{"compound": "SmAgUO5", "space_group": "P212121", "method": "DFT (r2SCAN)", "remark": "4f moments left out", "magnetic moment [μB/atom]": 0.00}
{"compound": "YSc3O", "space_group": "P21/c", "method": "DFT (r2SCAN)", "magnetic moment [μB/atom]": 0.00}
{"compound": "CrAu8Zn2", "space_group": "C2/m", "method": "DFT (r2SCAN)", "magnetic moment [μB/atom]": 0.37}
{"compound": "NaPuO(PO4)", "space_group": "C2/c", "method": "r2SCAN+U", "magnetic moment [μB/atom]": 0.50}
{"compound": "orthorhombic MgGeN2", "space_group": "Pna21", "method": "r2SCAN+rVV10", "magnetic moment [μB/atom]": 0.00}
{"compound": "La2Co2Al", "space_group": "Cmmm", "method": "DFT (r2SCAN)", "magnetic moment [μB/atom]": 0.00}
{"compound": "Ge2MnSe4", "space_group": "R-3m", "system": "at 2 GPa", "method": "hybrid DFT (HSE06)", "magnetic moment [μB/atom]": 0.55}
{"compound": "GeSi15C16", "space_group": "P3m1", "method": "r2SCAN+rVV10", "magnetic moment [μB/atom]": 0.00}
{"compound": "Mn2Ga", "space_group": "I4/mmm", "method": "DFT (r2SCAN)", "magnetic moment [μB/atom]": 0.00, "lab value": "Mn2Ga (D022, I4/mmm): saturation moment per atom 0.47 μB"}
{"compound": "Sr4MgV3O12", "space_group": "I4/mmm", "method": "r2SCAN+U", "magnetic moment [μB/atom]": 0.00}
{"compound": "CrTiNb8O7", "space_group": "P4/mmm", "method": "DFT-PBEsol", "magnetic moment [μB/atom]": 0.00}
{"compound": "K4Cu3O6", "space_group": "C2/m", "method": "DFT (r2SCAN)", "magnetic moment [μB/atom]": 0.08}
{"compound": "Cd3BeTe4", "space_group": "I-42m", "method": "hybrid DFT (HSE06)", "magnetic moment [μB/atom]": 0.00}
{"compound": "Sc2FeGa", "space_group": "P4/mmm", "method": "DFT (r2SCAN)", "magnetic moment [μB/atom]": 0.00}
{"compound": "Rb4YBi(IO3)10", "space_group": "C2", "method": "r2SCANh", "magnetic moment [μB/atom]": 0.00}
{"compound": "Ni2NbO5", "space_group": "P2/c", "method": "r2SCAN+U", "magnetic moment [μB/atom]": 0.00}
{"compound": "Y2VMoO6", "space_group": "P21/c", "method": "hybrid DFT (HSE06)", "magnetic moment [μB/atom]": 0.00}
{"compound": "Mn2Te3Se", "space_group": "Pm", "method": "r2SCAN+rVV10", "magnetic moment [μB/atom]": 1.04}
{"compound": "KCr4O8", "space_group": "I4/m", "method": "DFT (r2SCAN)", "magnetic moment [μB/atom]": 0.69, "lab value": "saturation moment per atom 0.68 μB"}
{"compound": "Na2Li2NiTeO6", "space_group": "C2", "method": "r2SCAN+U", "magnetic moment [μB/atom]": 0.00}
{"compound": "HgFe2Br8", "space_group": "C2/m", "method": "r2SCAN+U+rVV10", "magnetic moment [μB/atom]": 0.00}
{"compound": "CoNiPt2", "space_group": "Pmmm", "method": "DFT (r2SCAN)", "magnetic moment [μB/atom]": 0.94}
{"compound": "HfN", "space_group": "P-6m2", "method": "DFT (r2SCAN)", "magnetic moment [μB/atom]": 0.00}
{"compound": "Rb2FeCrSe4", "space_group": "Fddd", "method": "r2SCAN+rVV10", "magnetic moment [μB/atom]": 0.00}
{"compound": "MnIn2CrO6", "space_group": "P1", "method": "r2SCAN+U", "magnetic moment [μB/atom]": 0.00}
{"compound": "SrLuFe2O5", "space_group": "P4/mmm", "method": "DFT-PBEsol", "magnetic moment [μB/atom]": 0.72}
{"compound": "rock-salt MnO", "method": "BEEF-vdW", "remark": "in its own antiferromagnetic order", "magnetic moment [μB/atom]": 0.00}
{"compound": "La4Co3RuSi4", "space_group": "P-4m2", "method": "DFT (r2SCAN)", "magnetic moment [μB/atom]": 0.00}
{"compound": "Ti3Co2Cu", "space_group": "P4/mmm", "method": "DFT (LDA)", "magnetic moment [μB/atom]": 0.00}
{"compound": "Ba2PtInO6", "space_group": "Fm-3m", "method": "DFT (r2SCAN)", "magnetic moment [μB/atom]": 0.10}
{"compound": "K6NbP4", "space_group": "P63mc", "method": "r2SCAN+rVV10", "magnetic moment [μB/atom]": 0.09}
{"compound": "SrCdTc2O8", "space_group": "I-4", "method": "DFT (r2SCAN)", "magnetic moment [μB/atom]": 0.00}